First-principles data

GaHf<sub>4</sub>Ge [I422, no. 97] was studied in r2SCAN, where its N(E<sub>F</sub>) with SOC equals 0.57 per eV per atom. Pu<sub>2</sub>AcN<sub>4</sub> [Fd-3m, no. 227] was studied in r2SCAN, where its N(E<sub>F</sub>) with SOC equals 0.35 per eV per atom. Within r2SCAN, Ta2Ni9Cu [P4/mmm] is found to have a N(E<sub>F</sub>) with SOC of 0.45 per eV per atom and a cohesive energy E<sub>c</sub> including the spin-orbit interaction of 5.22 eV per atom. Within r2SCAN, Ga<sub>4</sub>IrNiCo<sub>2</sub> [R-3m, no. 166] is found to have a N(E<sub>F</sub>) with SOC of 0.24 per eV per atom. Within r2SCAN, Zn<sub>5</sub>NbHf<sub>6</sub> [Immm, no. 71] is found to have a N(E<sub>F</sub>) with SOC of 0.79 per eV per atom and a cohesive energy E<sub>c</sub> including the spin-orbit interaction of 4.35 eV per atom. Within r2SCAN, Sn<sub>2</sub>Zn<sub>3</sub>Rh<sub>2</sub> [P6<sub>3</sub>/mmc, no. 194] is found to have a N(E<sub>F</sub>) with SOC of 0.42 per eV per atom. MnCrWTa [F-43m, no. 216] was studied in r2SCAN, where its N(E<sub>F</sub>) with SOC equals 0.16 per eV per atom and its cohesive energy E<sub>c</sub> including the spin-orbit interaction equals 5.41 eV per atom. Mn<sub>2</sub>Cm<sub>2</sub>O<sub>7</sub> [Fd-3m, no. 227] was studied in r²SCAN+U, where its N(E<sub>F</sub>) with SOC equals 0.05 per eV per atom.